LaYZn2As2O2 in P4mm
functional: DFT (r2SCAN)
remark: signs depend on the cell's orientation
piezoelectric stress coefficient (e15): -0.99 C/m²
piezoelectric stress coefficient (e31): -0.36 C/m²
piezoelectric stress coefficient (e33): 0.01 C/m²

BaInAlF₆ in P3m1, no. 156
functional: DFT (r2SCAN)
remark: signs depend on the cell's orientation
piezoelectric stress coefficient (e15): -0.08 C/m²
piezoelectric stress coefficient (e22): -0.99 C/m²
piezoelectric stress coefficient (e31): 0.75 C/m²
piezoelectric stress coefficient (e33): 1.45 C/m²